Calculated properties

When YLa5N6 (space group C2/m) is calculated with r²SCAN with spin–orbit coupling (remark: The undoped crystal's own electrons and holes change the coefficient by 10 μV/K or more up to 10¹⁸ per cm³ at 300 K, up to 10²⁰ at 600 K and up to 10²⁰ at 900 K, and the second set's often at heavier doping and lower temperature too. Those values, of which some even have their sign reversed, hang on the gap, and on giving electrons and holes the same relaxation time. r2SCAN usually makes a gap too narrow. HSE06 gives these bands a gap of 0.74 eV), the intrinsic thermopower along the third most conductive direction at room temperature is -373 μV/K, the intrinsic thermopower along the third most conductive direction at 600 K is -224 μV/K and the intrinsic thermopower along the third most conductive direction at 900 K is -183 μV/K.